Calculated properties

- Li<sub>3</sub>PS<sub>4</sub> (No. 31), for T = 600 K: DFT-r2SCAN median phonon MFP for thermal transport 22 nm, median group velocity v<sub>g</sub> of the heat carriers 2.5 km/s, median phonon scattering time for heat-carrying modes 7.7 ps
- NaGdCl<sub>4</sub> (No. 2), for T = 300 K: r2SCAN+rVV10 median phonon MFP for thermal transport 9.3 nm, median group velocity v<sub>g</sub> of the heat carriers 1.7 km/s, median phonon scattering time for heat-carrying modes 4.8 ps
- La<sub>2</sub>WO<sub>6</sub> (No. 19), for T = 600 K: DFT-r2SCAN median phonon MFP for thermal transport 16 nm, median group velocity v<sub>g</sub> of the heat carriers 2.2 km/s, median phonon scattering time for heat-carrying modes 6.2 ps
- SnGeO<sub>4</sub> (No. 65), for T = 300 K: DFT-r2SCAN median phonon MFP for thermal transport 68 nm, median group velocity v<sub>g</sub> of the heat carriers 4.3 km/s, median phonon scattering time for heat-carrying modes 14 ps
- Mg<sub>3</sub>SeS<sub>2</sub> (No. 9), for T = 300 K: DFT-r2SCAN median phonon MFP for thermal transport 100 nm, median group velocity v<sub>g</sub> of the heat carriers 3.0 km/s, median phonon scattering time for heat-carrying modes 32 ps
- Y3ONS2 (C2/m), at 600 K: DFT-r2SCAN median phonon MFP for thermal transport 25 nm, median group velocity v<sub>g</sub> of the heat carriers 3.1 km/s, median phonon scattering time for heat-carrying modes 7.6 ps
- Y<sub>2</sub>O<sub>2</sub>(CN<sub>2</sub>) (No. 194), for T = 300 K: DFT-r2SCAN median phonon MFP for thermal transport 22 nm, median group velocity v<sub>g</sub> of the heat carriers 3.4 km/s, median phonon scattering time for heat-carrying modes 6.1 ps
- FeBAs<sub>2</sub>O<sub>6</sub> (No. 15), for T = 300 K: r2SCAN+U+rVV10 median phonon MFP for thermal transport 12 nm, median group velocity v<sub>g</sub> of the heat carriers 2.1 km/s, median phonon scattering time for heat-carrying modes 5.4 ps
- Ca<sub>3</sub>Zn<sub>3</sub>Te<sub>2</sub>O<sub>12</sub> garnet, for T = 600 K: DFT-r2SCAN median phonon MFP for thermal transport 30 nm, median group velocity v<sub>g</sub> of the heat carriers 3.2 km/s, median phonon scattering time for heat-carrying modes 8.6 ps
- Sr3FeScO6 (R-3c), at 300 K: r2SCAN+U median phonon MFP for thermal transport 20 nm, median group velocity v<sub>g</sub> of the heat carriers 3.3 km/s, median phonon scattering time for heat-carrying modes 5.4 ps
- Cu<sub>2</sub>(PO<sub>4</sub>)F (No. 15), for T = 300 K: DFT-r2SCAN median phonon MFP for thermal transport 1.3 nm, median phonon scattering time for heat-carrying modes 0.74 ps
- SrAlB<sub>3</sub>O<sub>7</sub> (No. 67), for T = 300 K: DFT-r2SCAN median phonon MFP for thermal transport 58 nm, median group velocity v<sub>g</sub> of the heat carriers 4.7 km/s, median phonon scattering time for heat-carrying modes 11 ps